With r²SCAN, we obtain for BiCuSn3Se5 (P3m1, No. 156) a mass density of 6.47 g/cc, a decomposition energy (negative if stable) of 55 meV per atom, a cohesive energy of 3.22 eV/atom and a density of states at the Fermi level of 0.01 per eV per atom.

With r²SCAN, we obtain for LiMgH3 (R3c, No. 161) a r2SCAN electronic dielectric constant of 3.61.

With PBEsol, Reuss's bound at 300 K, we obtain for PuCo6Ni6B6 (R-3m, No. 166) a PBEsol Reuss bulk modulus K_R at 300 K of 227.1 GPa.

With r²SCAN, we obtain for Li3In2 (R-3m, No. 166) a mass density of 4.39 g/cc, a decomposition energy (negative if stable) of -8 meV per atom, a cohesive energy of 2.28 eV/atom and a density of states at the Fermi level of 0.20 per eV per atom.

With PET-OMat-S (machine-learned potential), we obtain for alpha-Sn (+1% uniaxial strain along [111]) a lowest zone-centre optic mode frequency (negative when imaginary) of 175.3 cm-1.

Calculations on B2 Mo0.5W0.5 (Pm-3m, No. 221) with PBEsol yield a longitudinal sound speed in the polycrystalline material of 5.761 km/s, a polycrystalline transverse sound velocity of 3.103 km/s and an elastic Debye temperature θ_D of 413.3 K.

Calculations on Cd2(O2)F2 (P2_1/c, No. 14) with r²SCAN yield a mass density of 6.31 g/cc, a decomposition energy (negative if stable) of 98 meV per atom and a cohesive energy of 3.17 eV/atom.

With PBEsol, we obtain for Cd4Mg2SeS5 (P3m1, No. 156) a lowest zone-centre optic mode frequency (negative when imaginary) of 24.59 cm-1.

Calculations on WO3 (R3c) with HSE06 yield a calculated VBM–CBM gap of 3.55 eV. As measured, WO3 (monoclinic, P21/c) has a band gap of 2.8 eV.

Calculations on MgAg8Sb (P4/m, No. 83) with r2SCAN, from the optical spectrum yield a plasma frequency of the conduction electrons of 5.83 eV.

With PBEsol, we obtain for iodargyrite (AgI) a lowest zone-centre optic mode frequency (negative when imaginary) of 19.27 cm-1.

Calculations on Tl2Nb2F11 (I4/mmm, No. 139) with r²SCAN yield an E_form of -2.96 eV/atom.